Simulation summary

According to r²SCAN, calcium fluorotitanate (CaTiF6) [Fm-3m] (remark: has imaginary modes) has a highest phonon frequency of 703 cm-1 and a highest longitudinal phonon frequency at gamma of 703 cm-1.
According to r²SCAN, trizinc diarsenate (Zn3(AsO4)2) [P2_1/c] has a highest phonon frequency of 914 cm-1, a highest longitudinal phonon frequency at gamma of 914 cm-1, a mean phonon frequency of 376 cm-1, a Debye temperature of the mean phonon frequency of 720 K, a widest phonon gap of 191 cm-1 and a zero point energy of 69.8 meV/atom.
At the r²SCAN level, InLuO3 [P6_3cm] shows a highest phonon frequency of 645 cm-1, a mean phonon frequency of 317 cm-1, a Debye temperature of the mean phonon frequency of 608 K, a widest phonon gap of 25 cm-1, a zero point energy of 58.9 meV/atom and an isochoric specific heat at 298 K of 0.296 J/(g K).
According to r²SCAN, MgCuP2O7 [P-1] has a highest phonon frequency of 1248 cm-1, a highest longitudinal phonon frequency at gamma of 1248 cm-1, a mean phonon frequency of 502 cm-1, a Debye temperature of the mean phonon frequency of 964 K, a widest phonon gap of 189 cm-1 and a zero point energy of 93.4 meV/atom.
According to r2SCAN+rVV10, GaInZnSe3S [P1] has a highest phonon frequency of 352 cm-1, a highest longitudinal phonon frequency at gamma of 352 cm-1, a mean phonon frequency of 167 cm-1, a Debye temperature of the mean phonon frequency of 320 K, a widest phonon gap of 42 cm-1 and a zero point energy of 31.0 meV/atom.
According to r²SCAN, Lu(CH3ON)2(HCO2)3 [C2] has a highest phonon frequency of 3555 cm-1, a highest longitudinal phonon frequency at gamma of 3555 cm-1, a mean phonon frequency of 994 cm-1, a Debye temperature of the mean phonon frequency of 1906 K, a widest phonon gap of 1225 cm-1 and a zero point energy of 184.8 meV/atom.
According to r²SCAN, dicesium potassium ferricyanide (Cs2KFe(CN)6) [P2_1/c] has a highest phonon frequency of 2181 cm-1, a mean phonon frequency of 481 cm-1, a Debye temperature of the mean phonon frequency of 922 K, a widest phonon gap of 1576 cm-1, a zero point energy of 89.4 meV/atom and an isochoric specific heat at 298 K of 0.581 J/(g K).
According to r²SCAN, Y6Sr7SF30 [R-3] has a highest phonon frequency of 475 cm-1, a highest longitudinal phonon frequency at gamma of 475 cm-1, a mean phonon frequency of 242 cm-1, a Debye temperature of the mean phonon frequency of 465 K, a widest phonon gap of 29 cm-1 and a zero point energy of 45.1 meV/atom.
At the r²SCAN level, CdNa6Cl8 [Fm-3m] shows a highest phonon frequency of 253 cm-1, a highest longitudinal phonon frequency at gamma of 253 cm-1, a mean phonon frequency of 146 cm-1, a Debye temperature of the mean phonon frequency of 280 K, a widest phonon gap of 0 cm-1 and a zero point energy of 27.2 meV/atom.
According to r2SCAN+U, PdMn2Cs4F12 [I4_1/amd] has a highest phonon frequency of 652 cm-1, a highest longitudinal phonon frequency at gamma of 644 cm-1, a mean phonon frequency of 221 cm-1, a Debye temperature of the mean phonon frequency of 424 K, a widest phonon gap of 93 cm-1 and a zero point energy of 41.1 meV/atom.
According to r²SCAN, Ag3CuS2 [I41/a] has a highest phonon frequency of 381 cm-1, a highest longitudinal phonon frequency at gamma of 380 cm-1, a mean phonon frequency of 135 cm-1, a Debye temperature of the mean phonon frequency of 260 K, a widest phonon gap of 59 cm-1 and a zero point energy of 25.2 meV/atom.
According to r2SCAN+rVV10, CoN2F2 [P-3m1] has a highest phonon frequency of 2413 cm-1, a mean phonon frequency of 360 cm-1, a Debye temperature of the mean phonon frequency of 691 K, a widest phonon gap of 1953 cm-1, a zero point energy of 67.0 meV/atom and an isochoric specific heat at 298 K of 0.835 J/(g K).